crystal	symmetry	case	method	remark	result
Ca3GaO	Pm-3m, #221	-1.6% (001) biaxial strain	GGA-PBEsol	-	density of states within about 0.2 eV of the Fermi level 0.704 states/eV per atom
Y3Mg3Co	Fd-3m, #227	-	r²SCAN	-	computed band gap 0.00 eV
Ta2NbVO10	P-4m2	-	RS-DDH	-	onset of strong absorption (10 per μm) 4.556 eV; reflectance at 589 nm 13.79 %; refractive index at 589 nm 2.181; extinction coefficient at 589 nm 0.000; refractive index at 193 nm 2.439; extinction coefficient at 193 nm 1.249
LaAg3Ga2	C2/m, #12	-	r²SCAN	-	colour CIELAB (L*) 81; colour CIELAB (a*) -3; colour CIELAB (b*) 9; colour CIELAB (C*) 10
RbVO(PO4)	P212121	at 600 K	r²SCAN+U	-	cubic forces at classical thermal displacements percent of harmonic 20
CaLu2O4	Pnma, #62	-	r²SCAN0	-	electronic permittivity 3.61; lowest optical vibration at Γ 38 cm⁻¹; highest vibration at Γ, with the longitudinal shift 688 cm⁻¹
YSb3Se6	P21/m, #11	-	HSE	-	computed band gap 1.23 eV
Ruddlesden-Popper SrLa2Al2O7	I4/mmm, #139	substitutional Tb on the La site, growth conditions giving the lowest defect formation energy	r²SCAN with HSE06 band edges	-	formation energy with Fermi level at valence band top (charge 0) 0.10 eV
P42/mnm SnO2(100) on I4/mmm Ba2ZrO4(001), fit 2	-	-	r²SCAN+rVV10 with HSE06 band edges	-	valence offset (film less substrate) -2.82 eV; conduction offset (film less substrate) -4.58 eV
MoPt2	Immm, #71	-	r²SCAN	-	wavelength (dip in reflectance) 690 nm; reflectance (dip in reflectance) 60 %
LiPb2YSe4	P2/m, #10	-	HSE	-	computed band gap 1.54 eV
In2BSb3	P3m1, #156	-	SG4	-	formation energy 0.38 eV/atom
CaPaMo2O8	I-4	-	r²SCAN+U	-	energy above hull 134 meV/atom; density 6.65 g/cm³; formation energy with spin-orbit coupling -2.801 eV/atom
In2GaCrO6	R3, #146	-	r²SCAN with spin–orbit coupling	-	orbital moments (spins along c, Cr) -0.027 μB; orbital moments (spins along a, Cr) -0.026 μB
ThSe2Br2	P-1, #2	-	r²SCAN+rVV10	-	formation energy -1.60 eV/atom
Na2MnOsO6	I4/m, #87	-	r²SCAN	-	Curie temperature 388 K; mean field temperature 454 K; Curie Weiss temperature 454 K; magnon bandwidth 113 meV
tricalcium tungstate	R-3, #148	W monovacancy, Wyckoff site 3a, x = 0, y = 0, z = 0	HSE	further charges may be stable	transition level above valence band (-2/-4) 3.23 eV; transition level below conduction band (-2/-4) 1.65 eV
Ba4SbTe2Cl	I4/mmm	-	MS1	-	hole mass (harmonic mean over directions) 0.436 m_e
BaCu2As2	I4/mmm, #139	-	r²SCAN	-	plasma energy 4.3 eV; root mean square Fermi speed 0.53 ×10⁶ m/s; coupling weighted logarithmic mean phonon energy 6.3 meV; coupling weighted root mean square phonon energy 10 meV; lambda times mean square phonon energy 120 meV²; phonon energy below which half of lambda lies 5.8 meV
thallium(I) orthoborate	P63/m, #176	evaluated at temperature T = 300 K	r²SCAN	-	cubic forces at classical thermal displacements percent of harmonic 18
PtAuCl4	P-1, #2	-	r²SCAN+rVV10	-	electron mass (at 14° from c) 0.84 m_e; electron mass (at 3° from [1−10]) 9.7 m_e
Ge2SiN4	I41/amd, #141	substitutional Ga on the Ge site, site fraction 1/8	mBJ	doubtful	net spin moment of the cell 1 μB
Au2HgGeTe4	I-42m, #121	-	GGA-PBEsol	without LO-TO splitting	highest zone-center phonon 202 cm-1
beta-gallium(II) telluride	-	substitutional Br on the Te site, growth conditions giving the lowest defect formation energy	r²SCAN+rVV10 with HSE06 band edges	-	formation energy with Fermi level at valence band top (charge +1) 0.65 eV; formation energy with Fermi level at valence band top (charge 0) 1.46 eV; formation energy with Fermi level at valence band top (charge -1) 1.93 eV
SrCaZnP2	Cmc21	electrons	HSE06 with spin–orbit coupling	-	highest power factor over relaxation time (300 K) 7.3 ×10¹⁰ W/(m K² s); highest power factor over relaxation time (600 K) 14 ×10¹⁰ W/(m K² s); highest power factor over relaxation time (900 K) 20 ×10¹⁰ W/(m K² s)
SnBiSbTe4	P2/m, #10	-	SG4	doubtful: it includes the strain energy of another functional's geometry	formation energy -0.20 eV/atom
Hf3Zr3FeAl2	P-62m, #189	-	r²SCAN	-	Curie Weiss temperature 231 K
Nd2NiMnO6	P21/c	at 300 K	r²SCAN+U	-	lattice thermal conductivity 6.1 W/(m K); isotopically pure lattice thermal conductivity 6.1 W/(m K); lattice thermal conductivity in 100 nm grains 3.7 W/(m K); lattice thermal diffusivity 2.1 mm²/s; isochoric heat capacity 2.85 MJ/(m³ K); heat capacity weighted anharmonic linewidth percent of frequency 2.0
Ta2Cr3C2N3	P3m1, #156	-1.5% (0001) biaxial strain	SCAN+rVV10	-	density of states within about 0.2 eV of the Fermi level 0.223 states/eV per atom; energy relative to the unstrained cell 10.34 meV/atom; mean in-plane stress, positive in tension -11.85 GPa
LaYRh2Ga2	P-3m1, #164	-	r²SCAN	-	permittivity at 633 nm (ε1) -1.9; permittivity at 633 nm (ε2) 17
Ga2SbTe4Cl7	P21/c	-	r²SCAN+rVV10	-	band centre from the valence band top (filled shells, Cl 3p) -3.15 eV
Sc6C2O2N	C2/m, #12	-	r²SCAN	-	unscreened plasma energy of free electrons 2.86 eV; least unscreened plasma energy over polarisations 2.65 eV; lowest plasmon 12.81 eV; sunlight absorbed by an opaque piece 66 %; daylight through a 10 nm film 49 %; width of hyperbolic range 0.00 eV